With r²SCAN, we obtain for half-Heusler DyPtBi a formation energy of -1.19 eV per atom.